With LAK, we obtain for BiFeO$_6$Pb$_2$ in Fm$\bar{3}$m (remark: another spin order may be lower) a magnetic moment of 5.00 μB/formula unit.
With r2SCAN+rVV10, we obtain for tellurium(IV) chloride in I4$_1$/amd a magnetic moment of 0.00 μB/formula unit.
Calculations on TaNb2Ga in Cmmm with r²SCAN yield a magnetic moment of 0.00 μB/formula unit.
With r2SCAN+rVV10, we obtain for Ge$_{17}$Se$_2$ in P2$_1$/m a magnetic moment of 0.00 μB/formula unit.
With r2SCAN+U, we obtain for Fe$_2$O$_7$Ti$_2$ in P$\bar{1}$ a magnetic moment of 0.00 μB/formula unit.
Calculations on Li$_2$Mg$_7$O$_{11}$Zn$_3$ in P4/mmm with r²SCAN yield a magnetic moment of 0.00 μB/formula unit.
Calculations on C$_4$Sc$_3$Tc in Immm with r²SCAN yield a magnetic moment of 0.00 μB/formula unit.
With r2SCAN+U, we obtain for Nb$_3$O$_{20}$V$_5$ in P4 a magnetic moment of 0.00 μB/formula unit.
Calculations on diamminedichloronickel(II) in Cm with r2SCAN+rVV10 yield a magnetic moment of 0.00 μB/formula unit.
Calculations on Er$_2$S$_4$Sr in Pnma with HSE (remark: 4f moments left out) yield a magnetic moment of 0.00 μB/formula unit.
With optB86b-vdW, we obtain for β-zirconium nitride iodide a magnetic moment of 0.00 μB/formula unit.
With MN15-L, we obtain for Ga$_3$Mo in Pm$\bar{3}$m a magnetic moment of 0.01 μB/formula unit.
Calculations on Ga$_2$TaZn in I$\bar{4}$m2 with r²SCAN yield a magnetic moment of 0.00 μB/formula unit.
Calculations on GdO$_6$Ti$_2$Tl in Pmc2$_1$ with r²SCAN (remark: the magnetic order is undecided) yield a magnetic moment of 0.00 μB/formula unit.
With r²SCAN, we obtain for YGe3 in P63/mcm a magnetic moment of 0.00 μB/formula unit.
With r²SCAN, we obtain for Cs$_2$Pd$_9$Pt$_6$Te$_{30}$ in P$\bar{3}$1m a magnetic moment of 0.00 μB/formula unit.
With GGA-PBEsol, we obtain for Ba$_3$Ni$_2$O$_5$ in Cmmm (remark: another spin order may be lower) a magnetic moment of 0.84 μB/formula unit.
Calculations on GdO$_3$Ti in P6$_3$/mmc with PBEsol+SOC (remark: another spin order may be lower) yield a magnetic moment of 6.74 μB/formula unit.
With r2SCAN+rVV10, we obtain for Cs2ReO2S2 in C2/c a magnetic moment of 0.00 μB/formula unit.
Calculations on MnNb$_3$Si$_2$Sn$_2$ in P$\bar{6}$m2 with r²SCAN (remark: another spin order may be lower) yield a magnetic moment of 2.22 μB/formula unit.
With r2SCAN+U, we obtain for Ni$_2$O$_4$Sn in Fd$\bar{3}$m a magnetic moment of 0.00 μB/formula unit.
Calculations on As$_2$Ge$_2$Sn$_3$Te$_5$ in Cm with rev-vdW-DF2 yield a magnetic moment of 0.00 μB/formula unit.
Calculations on CoN$_3$NpRb in P$\bar{1}$ with r²SCAN yield a magnetic moment of 0.00 μB/formula unit.
Calculations on Ca$_4$N$_2$NaTl in P$\bar{6}$m2 with r2SCAN+rVV10 yield a magnetic moment of 0.00 μB/formula unit.
With r²SCAN, we obtain for P$_2$Sc$_3$ in Pnma a magnetic moment of 0.00 μB/formula unit.
With r²SCAN, we obtain for Be$_{15}$In$_2$Mg$_7$Te$_{24}$ in P1 a magnetic moment of 0.00 μB/formula unit.
Calculations on MnTiO3 in Pnma with r²SCAN (remark: not the ground state) yield a magnetic moment of 5.0 μB/formula unit.
With r2SCAN+rVV10, we obtain for O$_{13}$Sb$_6$ in Imm2 a magnetic moment of 0.00 μB/formula unit.
Calculations on Ba2RuSnO6 in Fm-3m with GGA-PBE (remark: other calculations of this phase find no net moment) yield a magnetic moment of 2.12 μB/formula unit.
With MGGAC, we obtain for Ir$_2$MnTa in Pmmm (remark: not the ground state) a magnetic moment of 0.02 μB/formula unit.
Calculations on B$_2$HfInTi$_2$ in R3m with GGA-PBE yield a magnetic moment of 0.00 μB/formula unit.
Calculations on AsC$_3$Hf$_4$ in P6$_3$/mmc with r²SCAN yield a magnetic moment of 0.00 μB/formula unit.